Computed values

CaMg2N2 (No. 164), Mg_Ca
functional: r2SCAN with HSE06 band edges
number of unpaired electrons in the +1 charge state: 1
number of unpaired electrons in the 0 charge state: 0.00

Ag2CoSn3Se8 (R-3m)
functional: r2SCAN
nearest-neighbour Co–Se distance: 2.51 Å
nearest-neighbour Ag–Se distance: 2.59 Å
nearest-neighbour Sn–Se distance: 2.72 Å

Y5Ru4Pd (No. 123)
functional: r2SCAN
Y 4d partial density of states at the Fermi level per eV per Y atom: 0.38
Ru 4d partial density of states at the Fermi level per eV per Ru atom: 0.46
Pd 4d partial density of states at the Fermi level per eV per Pd atom: 0.087

CsAgO (No. 139), Ag_i
functional: r2SCAN+rVV10 with HSE06 band edges
free-to-bound emission linewidth at 300 K (hole capture in charge state -1): 0.31 eV

Ti3NiPt2Ga2Al (No. 38)
functional: r2SCAN
d ln M/d ln V: 0.11
bulk modulus −V(∂P/∂V): 167 GPa

cubic Rb2TeCl6(100)/rhombohedral CdCN2(01-12), fit 2
functional: r2SCAN+rVV10 with HSE06 band edges
valence band offset ΔEv (positive if lower in CdCN2): -0.755 eV
conduction band offset ΔEc (positive if lower in CdCN2): -1.28 eV

PrMnB4 (No. 55)
functional: r2SCAN
Pr 5d partial density of states at the Fermi level per eV per Pr atom: 0.24
Mn 3d partial density of states at the Fermi level per eV per Mn atom: 0.73
B 2p partial density of states at the Fermi level per eV per B atom: 0.12

Sr2Rh2Zn3 (No. 12)
functional: r2SCAN
resistivity ρ at 300 K: 26.0 uOhm cm

CuPN2 (No. 122), uniaxially strained by +0.8% along [001]
functional: PBEsol
softest optical mode frequency at q = 0 (negative if unstable): 119.4 cm⁻¹
κl,avg (300 K): 15.69 W/(m·K)
lattice thermal conductivity perpendicular to the c axis at 300 K: 14.38 W/(m·K)
κph ∥ c at 300 K: 18.30 W/(m·K)
direction-averaged lattice contribution to the thermal conductivity at 300 K with every element isotopically pure: 15.76 W/(m·K)

Li6MoN4 (No. 137)
functional: r2SCAN
hull distance: 0.0 meV/atom
cohesive energy: 3.98 eV atom⁻¹
mass per unit volume: 3.00 g/cm^3

LuCdSn (No. 139)
functional: r2SCAN
per-atom electron population of the occupied Lu(5d) states: 2.4
occupied Lu 5d band center relative to the Fermi level: -2.22 eV
per-atom electron population of the occupied Lu(4f) states: 14
occupied Lu 4f band center relative to the Fermi level: -5.38 eV
per-atom electron population of the occupied Cd(4d) states: 9.9
occupied Cd 4d band center relative to the Fermi level: -9.38 eV

P63/mcm Zr5Si3(10-10) on F-43m ScPtSb(110)
functional: r2SCAN+rVV10 with HSE06 band edges
remark: this method failed a lab check: a barrier's change between two metals on one substrate
Schottky barrier height for electrons: 0.920 eV
Schottky barrier height for holes: -0.143 eV

AuSn4(001) surface (No. 88), top layer half a layer of Au, then 2 Sn
functional: r2SCAN
γ_surf: 0.28 J/m^2

LiGa2Ge2 (No. 156)
functional: r2SCAN
formation energy per atom: -0.15 eV atom⁻¹

Y4FeZn (No. 15)
functional: r2SCAN
d ln M/d ln V: 0.80
bulk modulus −V(∂P/∂V): 46.2 GPa

ScSbTe3 (Pnma), N on Te's site, site 4c at 0.49 0.25 0.62, in the growth that favours it most
functional: r2SCAN+rVV10 with HSE06 band edges
defect formation energy with EF halfway between the VBM and CBM: 1.16 eV

HgSiPH (P3m1)
functional: rev-vdW-DF2
compression modulus: 23 GPa

ZnAlPSe (No. 160)
functional: r2SCAN
rms displacement of Zn along c at 298 K: 0.098 Å
u_rms,⊥c(Zn, 298 K): 0.110 Å
rms displacement of Al along c at 298 K: 0.091 Å
u_rms,⊥c(Al, 298 K): 0.087 Å
rms displacement of P along c at 298 K: 0.089 Å
u_rms,⊥c(P, 298 K): 0.082 Å

Ag2CoCr2S6 (C2/m)
functional: r2SCAN
elastic stiffness constant C46: 0.7 GPa

Zn4S3Te (Amm2)
functional: HSE06
formation energy per atom: -0.80 eV atom⁻¹

Ba3TaO6 (C2/m)
functional: r2SCAN
electric field gradient Vzz at Ta: 6.73 ×10²¹ V/m²
ηQ(Ta): 0.63
magnitude of e²qQ/h at the Ta site: 516 MHz
highest Ta NQR frequency: 106 MHz

CaMgHg2Zn3S7 (No. 8)
functional: r2SCAN
cell volume per atom: 23.1 A^3/atom

LiCrSnS4 (Imma), at 300 K
functional: r2SCAN
cubic-to-harmonic force ratio in percent at classical thermal displacements: 17
Γ_4ph as a percentage of Γ_total for heat-carrying phonons: 5
percentage of lattice thermal conductivity from wave-like tunnelling: 2

SrAu6Zn6 (No. 71)
functional: r2SCAN
bare Drude plasma energy: 5.75 eV
lowest bare plasma energy over all polarisations: 5.17 eV
lowest bulk plasmon energy: 11.33 eV
plasmonic figure of merit −ε′/ε″ at 633 nm: 1.2
solar absorptance αs (opaque): 23 %
daylight transmittance of a 10 nm film: 24 %

Cd4BeS5 (No. 82), vanadium-on-cadmium substitution
functional: r2SCAN with HSE06 band edges
free-to-bound emission linewidth at 300 K (hole capture in charge state 0): 0.43 eV

Zr4PdAg (No. 65)
functional: HISS+SOC
density of states within about 0.2 eV of the Fermi energy: 0.354 states/eV per atom

ZnAl4 (No. 87)
functional: r2SCAN
hyperbolic bandwidth: 0.00 eV
average interband ε₂ between 800 and 2500 nm: 39

PdGe2(111) surface (No. 225), top layer Ge, then Pd
functional: r2SCAN
displacement of surface germanium atoms away from the middle of the slab: -0.12 Å

La4NiS7 (No. 12)
functional: r2SCAN
elastic stiffness constant C46: -7.7 GPa

ScCu3 (No. 166)
functional: r2SCAN
average atomic basin volume of scandium from Bader analysis: 11.5 Å^3
average atomic basin volume of copper from Bader analysis: 15.0 Å^3

CdSbP (No. 5)
functional: r2SCAN+rVV10
cell volume per atom: 26.3 A^3/atom

Li3SnTe (No. 129), wavelength: 555, thickness: 200
functional: PBEsol
smallest principal plasma frequency ħω_p: 0.60 eV
intermediate principal plasma energy normalized to the largest: 1
reflectance at 555 nm: 36 %
plasmonic figure of merit −ε′/ε″ at 555 nm: 0.00
CIELAB lightness: 68
CIELAB a*: 15